Formula & Space group & Functional & Result \\
\hline
Cu$_{2}$MnGeTe$_{2}$S$_{2}$ & C2, monoclinic & r²SCAN & absolute value of the spin moment μ$_{S}$ at the Mn site (SOC included) 4.16 μB \\
Pd$_{5}$Pt & C2/m, monoclinic & r²SCAN & absolute value of the spin moment μ$_{S}$ at the Pd site (SOC included) 0.29 μB; absolute value of the spin moment μ$_{S}$ at the Pt site (SOC included) 0.35 μB; total spin magnetic moment with spin-orbit coupling 1.69 μB per formula unit \\
NiIr$_{3}$ & Cmmm, orthorhombic & r²SCAN & absolute value of the spin moment μ$_{S}$ at the Ni site (SOC included) 1.02 μB; total spin magnetic moment with spin-orbit coupling 2.04 μB per formula unit \\
HfTiMoO6 & P42nm & r²SCAN+U & absolute value of the spin moment μ$_{S}$ at the Mo site (SOC included) 1.12 μB \\
BiU3O4 & P4/mmm & r²SCAN+U & absolute value of the spin moment μ$_{S}$ at the Bi site (SOC included) 0.14 μB; total spin magnetic moment with spin-orbit coupling 7.04 μB per formula unit \\
tetragonal Mn₂Co₂NiIrAl₂ & P-4m2 & r²SCAN & absolute value of the spin moment μ$_{S}$ at the Mn site (SOC included) 3.29 μB; absolute value of the spin moment μ$_{S}$ at the Co site (SOC included) 1.24 μB; absolute value of the spin moment μ$_{S}$ at the Ni site (SOC included) 0.62 μB; total spin magnetic moment with spin-orbit coupling 9.10 μB per formula unit \\
Rb$_{3}$Y$_{2}$PaS$_{6}$ & C2/m, monoclinic & r²SCAN+rVV10 & absolute value of the spin moment μ$_{S}$ at the Pa site (SOC included) 0.94 μB \\
RbCePdTe$_{3}$ & P2$_{1}$/m, monoclinic & r²SCAN+rVV10 & absolute value of the spin moment μ$_{S}$ at the Ce site (SOC included) 0.31 μB \\
Ni$_{3}$FeTe$_{4}$ & P$\bar{4}$3m, cubic & r²SCAN & absolute value of the spin moment μ$_{S}$ at the Fe site (SOC included) 2.92 μB \\
Al3Sn(BO3)4 & R32 & r²SCAN & absolute value of the spin moment μ$_{S}$ at the Sn site (SOC included) 0.21 μB \\
CsRhNpS$_{3}$ & P2$_{1}$/m, monoclinic & r²SCAN+rVV10 & absolute value of the spin moment μ$_{S}$ at the Rh site (SOC included) 0.21 μB; absolute value of the spin moment μ$_{S}$ at the Np site (SOC included) 2.96 μB \\
EuPt$_{4}$Hg & F$\bar{4}$3m, cubic & r²SCAN & absolute value of the spin moment μ$_{S}$ at the Eu site (SOC included) 6.56 μB \\
Pb2VBr6 & R-3 & r²SCAN+U+rVV10 & absolute value of the spin moment μ$_{S}$ at the V site (SOC included) 2.55 μB \\
Ba2InOsO6 & Fm-3m & r²SCAN & absolute value of the spin moment μ$_{S}$ at the Os site (SOC included) 1.31 μB \\
U$_{6}$CN$_{5}$ & C2/m, monoclinic & r²SCAN & absolute value of the spin moment μ$_{S}$ at the U site (SOC included) 1.33 μB \\
Pb$_{2}$TcF$_{8}$ & C2/m, monoclinic & r²SCAN & absolute value of the spin moment μ$_{S}$ at the Tc site (SOC included) 1.70 μB \\
Rb$_{3}$Ac$_{2}$PuSe$_{6}$ & C2/m, monoclinic & r²SCAN+rVV10 & absolute value of the spin moment μ$_{S}$ at the Pu site (SOC included) 4.67 μB; total spin magnetic moment with spin-orbit coupling 4.85 μB per formula unit \\
GdOsRhSi$_{2}$ & I$\bar{4}$m2, tetragonal & r²SCAN & absolute value of the spin moment μ$_{S}$ at the Gd site (SOC included) 7.06 μB \\
Ti4MnIr5 & P4/mmm & r²SCAN & absolute value of the spin moment μ$_{S}$ at the Mn site (SOC included) 3.97 μB; total spin magnetic moment with spin-orbit coupling 5.23 μB per formula unit \\
Tl$_{4}$PaNp$_{3}$O$_{12}$ & R$\bar{3}$, rhombohedral & r²SCAN+U & absolute value of the spin moment μ$_{S}$ at the Np site (SOC included) 1.63 μB; total spin magnetic moment with spin-orbit coupling 5.63 μB per formula unit \\
WFeB$_{2}$ & Amm2, orthorhombic & r²SCAN & absolute value of the spin moment μ$_{S}$ at the Fe site (SOC included) 2.17 μB; total spin magnetic moment with spin-orbit coupling 2.23 μB per formula unit \\
La$_{8}$Bi$_{5}$Te & I$\bar{4}$, tetragonal & r²SCAN+rVV10 & absolute value of the spin moment μ$_{S}$ at the La site (SOC included) 0.21 μB; total spin magnetic moment with spin-orbit coupling 3.95 μB per formula unit \\
FePt$_{5}$ & C2/m, monoclinic & r²SCAN & absolute value of the spin moment μ$_{S}$ at the Fe site (SOC included) 3.46 μB; absolute value of the spin moment μ$_{S}$ at the Pt site (SOC included) 0.30 μB; total spin magnetic moment with spin-orbit coupling 4.83 μB per formula unit \\
MgRu$_{2}$Sn & P4/mmm, tetragonal & r²SCAN & absolute value of the spin moment μ$_{S}$ at the Ru site (SOC included) 0.10 μB; total spin magnetic moment with spin-orbit coupling 0.20 μB per formula unit \\